Simulation summary

crystal & symmetry & functional & average LO phonon energy [meV] \\
\hline
La2ZnSe4 & Fd-3m & r2SCAN+rVV10 and r2SCAN & 24 \\
tetragonal DyAgTe$_2$ & P-42$_1$m & r2SCAN+rVV10 and r2SCAN & 18 \\
trigonal CaZn$_7$O$_8$ & P3m1 & r²SCAN & 69 \\
hexagonal ordered ZnW$_{0.5}$Mo$_{0.5}$N$_2$ & P-6m2 & r²SCAN & 31 \\
hexagonal Y$_3$CuSiS$_7$ & P6$_3$ & r²SCAN & 34 \\
hexagonal antiperovskite Ba$_3$BiN & - & r2SCAN+rVV10 and r2SCAN & 24 \\
trigonal ordered CdSe$_{0.5}$S$_{0.5}$ & P3m1 & r2SCAN+rVV10 and r2SCAN & 31 \\
tetragonal CuAlSiSe$_4$ & I-4 & r²SCAN & 40 \\
rhombohedral ordered Mg$_{0.5}$Zn$_{0.5}$S & R3m & r²SCAN & 46 \\
rhombohedral Bi$_3$ScO$_6$ & R-3 & r²SCAN & 55 \\
trigonal SrPtWO$_6$ & P312 & r²SCAN & 51 \\
rhombohedral ordered Hf$_{0.75}$Zr$_{0.25}$S$_2$ & R-3m & r2SCAN+rVV10 and r2SCAN & 36 \\
SrCa4P8 & C2/m & r²SCAN & 34 \\
Tb3Au3Sb4 & I-43d & r²SCAN & 13 \\
Mg2Ga2Te2S3 & P-3m1 & r2SCAN+rVV10 and r2SCAN & 33 \\
hexagonal Na$_3$Ca$_3$AlSb$_4$ & P6$_3$mc & r2SCAN+rVV10 and r2SCAN & 23 \\
trigonal Mg$_2$Ga$_2$Se$_4$S & P-3m1 & r2SCAN+rVV10 and r2SCAN & 35 \\
trigonal As$_2$Se$_3$ & P-3m1 & r2SCAN+rVV10 and r2SCAN & 21 \\